Formula & Space group & Case & Method & Elastic strain energy [meV/atom] & Average in-plane normal stress (+ tensile, − compressive) [GPa] \\
\hline
HgTe & F-43m & -1.5% biaxial strain in the (001) plane & LDA & 1.990 & -0.631 \\